DFT results

When Ga2Al2SnSb2Se (space group Fmm2) is calculated with r2SCAN+rVV10, the magnetic moment is 0.00 μB per formula unit. When hexagonal PbWSiN4 (space group P6_3, #173) is calculated with r²SCAN, the magnetic moment is 0.00 μB per formula unit. We ran r²SCAN on orthorhombic Sr5Ga2As6 (space group Pbam, #55) and found that its magnetic moment is 0.00 μB per formula unit. We ran DFT-LDA on Mn6AlGaC2 (space group Fm-3m) (remark: another spin order may be lower) and found that its magnetic moment is 7.41 μB per formula unit. We ran r2SCAN+U on tetragonal CoGaTeO6 (space group P4_2nm, #102) and found that its magnetic moment is 0.00 μB per formula unit. When orthorhombic Ni6Co3S8 (space group Imm2, #44) is calculated with r²SCAN, the magnetic moment is 1.84 μB per formula unit. We ran HSE12s on cubic PuAs (space group Fm-3m, #225) (remark: other calculations of this phase find no net moment) and found that its magnetic moment is 5.00 μB per formula unit. We ran GGA-PBEsol on tetragonal FePd (space group I4_1/amd, #141) and found that its magnetic moment is 3.26 μB per formula unit. When monoclinic TlBaCl5 (space group C2/c, #15) is calculated with r2SCAN+rVV10, the magnetic moment is 0.00 μB per formula unit. We ran r2SCAN+rVV10 on rhombohedral PbBiTe3 (space group R3m, #160) and found that its magnetic moment is 0.00 μB per formula unit. When tetragonal Co2CuGe (space group I4/mmm, #139) is calculated with r²SCAN, the magnetic moment is 0.00 μB per formula unit. We ran r²SCAN on orthorhombic CoCu21Ge3 (space group Cmcm, #63) and found that its magnetic moment is 0.00 μB per formula unit. We ran DFT-LDA on trigonal RuNiAl (space group P3m1, #156) and found that its magnetic moment is 0.00 μB per formula unit. When TiFeOsSi (space group P3m1) is calculated with r²SCAN, the magnetic moment is 0.00 μB per formula unit. When (NO2)BF4 (space group Cm) is calculated with optB86b-vdW, the magnetic moment is 0.00 μB per formula unit. When tetragonal Ti2WIn (space group P4/mmm, #123) is calculated with r²SCAN, the magnetic moment is 0.00 μB per formula unit. When tetragonal Tb2TiAl9 (space group P4/mmm, #123) is calculated with r²SCAN (remark: 4f moments left out), the magnetic moment is 0.00 μB per formula unit. When rhombohedral InSiTe3 (space group R-3, #148) is calculated with r²SCAN, the magnetic moment is 0.00 μB per formula unit. We ran r2SCAN+U on cubic KAgNiF6 (space group F-43m, #216) and found that its magnetic moment is 0.00 μB per formula unit. We ran r²SCAN on tetragonal K2NaTaSe6 (space group P-42m, #111) and found that its magnetic moment is 0.00 μB per formula unit. When Ba3Cd2Zn4O9 (space group C2/m) is calculated with DFT-LDA, the magnetic moment is 0.00 μB per formula unit. When hexagonal Hf3Se4 (space group P6_3/m, #176) is calculated with r²SCAN, the magnetic moment is 0.00 μB per formula unit. When tetragonal MnFe2Ni (space group I4/mmm, #139) is calculated with r²SCAN (remark: doubtful: it relaxed to a cell whose proportions differ from the given one's by over 8%), the magnetic moment is 9.71 μB per formula unit. We ran GGA-PBE on trigonal MoVS4 (space group P-3m1, #164) (remark: another spin order may be lower) and found that its magnetic moment is 0.67 μB per formula unit. We ran HSEsol on monoclinic BaSr7Zn8O16 (space group Pm, #6) and found that its magnetic moment is 0.00 μB per formula unit. We ran TPSS on cubic TaRuFe4 (space group F-43m, #216) and found that its magnetic moment is 8.12 μB per formula unit. We ran r²SCAN on tetragonal Zr2Tc (space group I4/mmm, #139) (remark: the magnetic order is undecided) and found that its magnetic moment is 0.00 μB per formula unit. When rhombohedral TlSrO2 (space group R-3m, #166) is calculated with r²SCAN, the magnetic moment is 0.00 μB per formula unit. We ran r2SCAN+U on triclinic Ca4Fe9O17 (space group P1, #1) and found that its magnetic moment is 0.00 μB per formula unit. We ran r²SCAN on orthorhombic BaLa2FeN4 (space group Cmcm, #63) and found that its magnetic moment is 0.00 μB per formula unit. We ran TM on MnPd2Al4 (space group C2/m) (remark: another spin order may be lower) and found that its magnetic moment is 2.73 μB per formula unit. When trigonal Li2AmBr6 (space group P-31m, #162) is calculated with r2SCAN+rVV10, the magnetic moment is 0.00 μB per formula unit.